DFT results

crystal & space group & theory & remark & energy above hull [meV/atom] & density [g/cm³] & formation energy with spin-orbit coupling [eV/atom] \\
\hline
thallium thulium bismuth telluride (Tl$_3$Tm$_2$BiTe$_6$) & #12 & r²SCAN+rVV10 & 4f levels left out & 5 & 7.87 & -0.864 \\